Calculated properties

We ran DFT-r2SCAN on GeV4Te4S4 (space group F-43m) and found that its Ge 4s orbital occupancy per atom is 1.4, its occupied Ge 4s band center relative to the valence band maximum is -9.71 eV, its Ge 4p orbital occupancy per atom is 2.5, its V 3d orbital occupancy per atom is 3.8, its occupied V 3d band center relative to the valence band maximum is -1.80 eV and its Te 5s orbital occupancy per atom is 1.8.
We ran DFT-r2SCAN on CuIrRuNb (space group Pmmm) and found that its N(E) within ~0.2 eV of E_F is 0.895 states/eV per atom and its mean Fermi velocity ⟨v_F⟩ is 2.911 10⁵ m/s.
When NbCsNa2O4 (space group I-42m) (on the lattice of Na2TlNbO4) is calculated with DFT-r2SCAN (remark: without LO-TO splitting), the highest optical phonon frequency at Γ is 825 cm⁻¹.
We ran DFT-r2SCAN on KInSe2O6 (space group Pnma) (at 300 K) and found that its κ_ph is 1.7 W/mK, its isotope-pure lattice thermal conductivity (LTC) is 1.7 W/mK, its lattice thermal conductivity including grain-boundary scattering (100 nm grains) is 1.4 W/mK, its thermal diffusivity α (lattice only) is 0.80 mm²/s, its constant-volume volumetric heat capacity ρc_v is 2.09 MJ/(m³ K) and its heat-capacity-weighted anharmonic linewidth (% of frequency) is 5.0.
We ran DFT-r2SCAN on HfZrNiRh (space group F-43m) and found that its interband imaginary permittivity ε″ at 0.5 eV is 91, its interband imaginary permittivity ε″ at 0.75 eV is 32, its interband imaginary permittivity ε″ at 1 eV is 20, its interband imaginary permittivity ε″ at 1.25 eV is 14, its interband imaginary permittivity ε″ at 1.5 eV is 14 and its interband imaginary permittivity ε″ at 2 eV is 8.1.
We ran r2SCAN+rVV10 on non-crystalline aluminum hafnium oxynitride (Hf/(Al+Hf) = 0.44, N/(N+O) = 0.13) (remark: a learned potential made the glass; this method failed its lab check; its conductivities tend to be low) and found that its κ_AF at 600 K is 1.11 W/mK.
We ran HSE06+D3(BJ) on a Te substitutional on Ga in gallium(II) sulfide (space group R-3m) (1 in 14) (remark: doubtful: it includes the strain energy of another functional's geometry) and found that its substitution energy E_sub is 4.32 eV.
We ran DFT-r2SCAN on SrGeF (space group R-3m) (at 300 K) and found that its frequency below which phonons contribute 50% of κ_L is 65 cm⁻¹ and its frequency below which phonons contribute 90% of κ_L is 127 cm⁻¹.
We ran r2SCAN+rVV10 on Sn5O6 (space group P2_1/c) and found that its largest phonon frequency in the Brillouin zone is 719 cm⁻¹, its centroid of the phonon DOS is 298 cm⁻¹, its Debye temperature from the first moment of the phonon density of states is 572 K, its largest gap in the vibrational density of states (VDOS) is 83 cm⁻¹, its phonon zero-point energy E_ZP is 55.5 meV per atom and its specific heat at constant volume at 298 K is 0.323 kJ/(kg K).
When hcp silver (-1% biaxial strain in the (11-20) plane) is calculated with DFT-HSE06, the lowest optical phonon frequency at Γ (imaginary shown as negative) is 71.03 cm⁻¹.
When the AlP–In0.0625Al0.5625Ga0.375P heterointerface, strained to Al0.5625Ga0.4375P (001) is calculated with HSE06 + spin-orbit coupling, the barrier height for electrons going from AlP to In0.0625Al0.5625Ga0.375P is 0.266 eV, the barrier height for holes going from AlP to In0.0625Al0.5625Ga0.375P is -0.302 eV, the computed energy gap of AlP is 2.231 eV and the computed energy gap of In0.0625Al0.5625Ga0.375P is 2.194 eV.
We ran DFT-r2SCAN on RhSb on Si(001) and found that its interface energy is 0.10 J m-2.
When Si on Hf's site next to a vacancy of Hf in HfO2 (space group Pca21) is calculated with DFT-r2SCAN (remark: the host may rearrange around Si_Hf–v_Hf(0); v_Hf(0) can rearrange into a lower defect; the host may rearrange around v_Hf(0); v_Hf can rearrange into a lower defect), the binding energy E_b ((Si_Hf-Va_Hf)^{0} formed from Si_Hf^{0} + Va_Hf^{0}, energy released on pairing) is 1.27 eV.
When the SnCsSe3(11-1) surface (space group P-1) (Se termination above Se and SnSe, from the bulk band edges) is calculated with r2SCAN+rVV10, the VBM depth below vacuum is 5.69 eV.
When In3GaAl2N6 (space group P3m1) is calculated with r2SCAN+D3(BJ)-ATM, the lowest optical phonon frequency at Γ (imaginary shown as negative) is 54.37 cm⁻¹.
When conduction electrons in CaGeSe2 (space group Pm) is calculated with HSE06 + spin-orbit coupling, the thermopower at 300 K for a doping level of 1e+18 cm⁻³ is -366 μV/K, the thermopower at 300 K for a doping level of 1e+19 cm⁻³ is -183 μV/K and the thermopower at 300 K for a doping level of 1e+20 cm⁻³ is -61 μV/K.
When antiperovskite SnCa3O (+1.5% biaxial strain in the (111) plane, other dimensions held) is calculated with DFT-HSE06, the average nearest-neighbor distance is 2.637 Å, the shortest bond length from Sn to its first coordination sphere is 3.431 Å and the maximum distance from Sn to its first-shell neighbors is 3.465 Å.
When iridium-193 Mössbauer spectra of AlFeIr2 (space group Fm-3m) is calculated with DFT-r2SCAN, the Ir IS vs. Ir metal is -0.38 mm/s and the Ir quadrupole splitting is 0.00 mm/s.
When Ni2ZrMg (space group P4/mmm) is calculated with DFT-r2SCAN, the Zr 4d orbital occupancy per atom is 3.3, the Zr 4d-band center vs. E_F (occupied states) is -2.73 eV, the Ni 3d orbital occupancy per atom is 8.9 and the Ni 3d-band center vs. E_F (occupied states) is -2.06 eV.
We ran DFT-PBEsol on L12 Pd3Ti (-1.5% uniaxial strain along [111]) and found that its E_strained − E_unstrained is 3.330 meV per atom and its longitudinal stress in uniaxial tension (+) or compression (−) is -4.972 GPa.
We ran r2SCAN+rVV10 on cubic Ir(110) covered by rutile-type IrO2(100) and found that its work of separation is 3.31 J m-2, its smallest cross-interface atomic separation is 1.98 Å and its Φ(IrO2) − Φ(Ir) is 1.03 eV.
When Cs2UI5Cl (space group I4mm) is calculated with r2SCAN+U, the splitting between the top valence band and the next same-spin band is 0.00 eV.
We ran r2SCAN+rVV10 on Ca2Li2N (space group R-3m) and found that its smallest principal value of ħω_p is 1.91 eV, its middle principal plasma frequency normalised by the highest is 1, its solar absorptance of a flat surface is 38 %, its visible light transmittance of a film 10 nm thick is 82 %, its negative of the ratio of the real to the imaginary part of the permittivity at 1064 nm is 0.00 and its reflectance R at λ = 1064 nm is 81 %.
When InNiPt2 (space group I4/mmm) is calculated with DFT-r2SCAN, the absorption cross section per unit volume of a small sphere in water from 400 to 700 nm is 16 μm²/μm³ and the absorption cross section per unit volume of a small sphere in water from 700 to 1350 nm is 5.3 μm²/μm³.
When hcp magnesium is calculated with DFT-r2SCAN, the room-temperature resistivity is 4.2 uOhm cm. Experiment gives it a resistivity of 4.45 μΩ cm (99% purity).
We ran DFT-HSE06 on In3Cd3P3Se2S (space group Cm) (at 0.5 GPa) and found that its lowest optical phonon frequency at Γ (imaginary shown as negative) is 46.66 cm⁻¹.
When Ni2Co2ScMg (space group Imm2) is calculated with PET-OMat-S (machine-learned potential), the shear modulus (VRH average) is 63.89 GPa, the Hill-averaged Young's modulus is 164.3 GPa, the highest Γ-point phonon frequency of the simulation cell is 332.9 cm⁻¹, the formation energy referenced to the F-43m phases of MgScNi4 and MgScCo4 is 15.01 meV per atom, the ν_H is 0.286 and the longitudinal wave velocity of the polycrystalline aggregate is 5.816 km s⁻¹.
When strontium niobium oxynitride (space group I4cm) is calculated with r2SCAN shifted to the HSE06 gap, the long-wavelength index of refraction is 2.29, the high-frequency relative permittivity is 5.23, the real part of the complex refractive index at 589 nm is 2.37, the birefringence in the long-wavelength limit is 0.281, the birefringence at 589 nm is 0.312 and the Abbe number (ν_d) is 21.
When conduction electrons in cubic zinc peroxide is calculated with HSE06 + spin-orbit coupling, the (PF/τ)_max (300 K) is 46 ×10¹⁰ W/(m K² s), the (PF/τ)_max (600 K) is 69 ×10¹⁰ W/(m K² s) and the (PF/τ)_max (900 K) is 84 ×10¹⁰ W/(m K² s).
We ran DFT-HSE06 on Er2CI2 (space group P-3m1) (remark: 4f levels left out) and found that its computed band gap is 1.06 eV.
We ran DFT-HSE06 on alpha-lithium aluminum hexahydride and found that its high-frequency relative permittivity is 3.48, its refractive index n is 1.87, its birefringence is 0.030, its R (below E_g) is 0.091 and its electronic dipole polarizability is 9.36 Å³ per formula unit.
When zinc tin arsenide (space group P-42c) is calculated with r2SCAN+rVV10, the shear elastic modulus is 36 GPa and the Young's modulus is 91 GPa. Experimentally, ZnSnAs2 (I-42d) has a Young's modulus of 97.7 GPa.